{"formula": "VNiRh6", "sg": "I4/mmm", "xc": "r2SCAN", "unscreened free-carrier plasma energy ħω_p [eV]": 5.53, "smallest principal value of unscreened ħω_p [eV]": 3.77, "lowest volume plasmon energy E_p [eV]": 9.25, "quasi-static Q_LSPR (−ε_1/ε_2) at 633 nm": 0.68, "solar energy absorption of an opaque layer [%]": 22, "visible transmittance T_vis at a film thickness of 10 nm [%]": 8}
{"formula": "CaZn2Ti2O7", "sg": "Imm2", "case": "temp. 600 K", "xc": "r2SCAN", "median mean free path of heat-carrying phonons [nm]": 8.5, "median velocity of the phonons responsible for heat conduction [km/s]": 3.2, "median τ of heat-carrying phonons [ps]": 2.7}
{"formula": "V5W16MoSnSb", "sg": "I4mm", "xc": "r2SCAN", "shear elastic modulus [GPa]": 95, "Young's modulus [GPa]": 250}
{"formula": "MnO2", "sg": "I4/m", "lab value": "Néel temperature 24.5 K (α, bulk)", "xc": "r2SCAN+U", "AFM ordering temperature (T_N) [K]": 106, "T_MF [K]": 158, "energy span of the magnon dispersion [meV]": 34, "largest spin-wave velocity [km/s]": 5.2}
{"formula": "SeS", "sg": "Fddd", "lab value": "SeS (phase not stated): density 3.056 g/cm³ (273 K)", "xc": "r2SCAN+rVV10", "distance to the convex hull [meV/atom]": 134, "cohesive energy [eV per atom]": 2.75, "D_calc [g/cm³]": 2.60}
{"formula": "C10H6Cd2Cl4CuN4O4", "sg": "C2/c", "xc": "r2SCAN+rVV10", "density of states effective mass for electrons [m₀]": 18, "N_C (300 K) [cm^-3]": 2e+21, "energy offset of the next same-spin conduction band [eV]": 0.21, "effective mass of a hole (m*_h) [m₀]": 1.5, "valence band DOS mass [m₀]": 4.7, "N_v at room temperature [cm^-3]": 2.6e+20}
{"formula": "SiS2", "sg": "P42/nmc", "lab value": "SiS2 (Ibam): cohesive energy 4.21 eV per atom (heats of formation); SiS2 (orthorhombic, Ibam): density 2.04 g/cm³", "xc": "r2SCAN", "D_calc [g/cm³]": 2.33, "energy relative to the most stable decomposition products [meV/atom]": 75, "cohesive energy [eV per atom]": 4.21}
{"formula": "La3Ru2Ga7", "sg": "Cmmm", "xc": "r2SCAN", "La 5d partial density of states at the Fermi level per eV per La atom": 0.86, "La 4f partial density of states at the Fermi level per eV per La atom": 0.090, "Ru 4d partial density of states at the Fermi level per eV per Ru atom": 0.73, "Ga 4s partial density of states at the Fermi level per eV per Ga atom": 0.013, "Ga 4p partial density of states at the Fermi level per eV per Ga atom": 0.21}
{"formula": "BaCa5Te6", "sg": "C2/m", "xc": "r2SCAN+rVV10 shifted to the HSE06 gap", "RI (long-wavelength limit)": 2.41, "high-frequency relative permittivity": 5.83, "589 nm refractive index": 2.60, "long-wavelength birefringence": 0.002, "Δn at 589 nm": 0.003, "photon energy at which the direct absorption coefficient reaches 1 μm⁻¹ [eV]": 3.14}
{"formula": "In3B2P3As2", "sg": "Imm2", "xc": "r2SCAN", "volume per atom [Å^3/atom]": 20.4}
{"formula": "Cu6TaNbSe8", "sg": "F-43m", "case": "Ni on Nb's site, in the growth that favours it most", "xc": "r2SCAN with HSE06 band edges", "ΔH_f (E_F = E_VBM + E_g/2) [eV]": 0.82}
{"formula": "Bi2O3", "sg": "P63mc", "lab value": "Bi2O3 (P21/c): cohesive energy 1735.6 kJ/mol (298 K, standard enthalpy of atomisation), formation enthalpy -573.9 kJ/mol; Bi2O3 (α (bismite), P21/c): density 9.371 g/cm³ (298 K, X-ray density)", "xc": "r2SCAN", "distance to the convex hull [meV/atom]": 52, "cohesive energy [eV per atom]": 3.85, "D_calc [g/cm³]": 10.15, "formation enthalpy with spin-orbit coupling [eV per atom]": -1.054}
{"formula": "CaAg2SiO4", "sg": "P213", "xc": "HSE06", "volume per atom [Å^3/atom]": 13.8}
{"formula": "CoGa2IrO8", "sg": "Cmmm", "xc": "r2SCAN+U", "magnitude of the Co spin magnetic moment with spin-orbit coupling [Bohr magnetons]": 0.81}
{"formula": "MgPtIn4", "sg": "I4/mcm", "xc": "r2SCAN", "electronic DOS at the Fermi energy [per eV per atom]": 0.39}
{"formula": "SiAs2Te4", "sg": "R-3m", "case": "holes", "xc": "HSE06+SOC", "thermoelectric power at room temperature and a carrier density of 1e+20 cm⁻³ [uV/K]": 113, "thermoelectric power at room temperature and a carrier density of 1e+21 cm⁻³ [uV/K]": 37}